According to r2SCAN+U, Pb₂CrTaO₆ (Fm3̄m) has a conventional cell volume (40 atoms) of 501.6 Å³ and a volume per atom of 12.54 Å³.
At the MACE-MPA-0 (machine-learned potential) level, Sr₂Hf₂SiCl₅ (Immm) shows a cell volume of 489.0 Å³ and a number of formula units Z of 2.
At the DFT (r2SCAN) level, orthorhombic CsPbBr₃ shows a unit cell volume (20 atoms) of 769.2 Å³.
According to DFT-LDA, cubic BP has a volume of the unit cell of 92.24 Å³ and a number of formula units Z of 4.
According to DFT (PBEsol), Ge₂STe (Pm) has a unit cell volume of 96.08 Å³, a number of formula units Z of 1 and a volume per atom of 24.02 Å³.
At the optB86b-vdW level, SOF₂ (P2₁2₁2₁) shows a cell volume V (Z = 4) of 262.6 Å³.
According to DFT (r2SCAN), WSiC₂ (P6₃mc) has a volume of the unit cell of 93.25 Å³, a number of atoms in the cell of 8 and a volume per atom of 11.66 Å³.
At the SOGGA level, AgIn3As2Se2 (P-4m2) shows a unit cell volume of 220.0 Å³, a number of atoms in the cell of 8 and a volume per atom of 27.50 Å³.
At the PET-OMat-S (machine-learned potential) level, AgHg₂InSe₂S₂ (Cm) shows a cell volume (32 atoms) of 893.1 Å³.
At the TM level, RbCd₄Bi₃ (P4/mmm) shows a conventional cell volume of 252.0 Å³ and a number of atoms in the cell of 8.
According to r2SCAN+rVV10, GdAc₄S₅ (I4/m) has a volume of the unit cell (20 atoms) of 535.8 Å³.
According to rev-vdW-DF2, Bi₂OSe₂ (P4/nmm) has a unit-cell volume (10 atoms) of 243.2 Å³.
At the MACE-MPA-0 (machine-learned potential) level, Ba₂ZrPbO₆ (P4/mmm) shows a unit cell volume (Z = 1) of 159.3 Å³.
At the DFT (r2SCAN) level, NbMoCr₂C₂ (P4mm) shows a cell volume (Z = 1) of 67.34 Å³.
At the DFT (r2SCAN) level, ScPtCuSn (F-43m) shows a conventional cell volume (16 atoms) of 271.6 Å³ and a volume per atom of 16.98 Å³.
According to PET-OMAD-S (machine-learned potential), L12 TaRh₃ has a cell volume of 56.77 Å³ and a number of formula units Z of 1.